Calculations on WPt [P4/nmm] with DFT-LDA yield a unit cell volume (4 atoms) of 60.07 Å³ and a volume per atom of 15.02 Å³.